[r2SCAN + spin-orbit coupling] Al2AsP (P-4m2, no. 115), CB electrons: highest power factor over relaxation time (300 K) = 3.4 ×10¹⁰ W/(m K² s), highest power factor over relaxation time (600 K) = 14 ×10¹⁰ W/(m K² s), highest power factor over relaxation time (900 K) = 30 ×10¹⁰ W/(m K² s)
[DFT-r2SCAN] Ni3Co5 (Cmmm, no. 65), +2.25% uniaxial strain along [100], other dimensions held: mean distance to the nearest neighbour = 2.464 Å, shortest distance from Ni to its first shell of neighbours = 2.455 Å, longest distance from Ni to its first shell of neighbours = 2.516 Å
[G0W0@r2SCAN] NaSi2N3 (P31, no. 144): calculated least direct gap by G0W0 with spin-orbit coupling = 5.22 eV, calculated excess of the least direct gap over the band gap by G0W0 with spin-orbit coupling = 0.01 eV
[r2SCAN, from the optical spectrum] Ba3Pt2 (R-3): plasma energy of the free electrons = 1.79 eV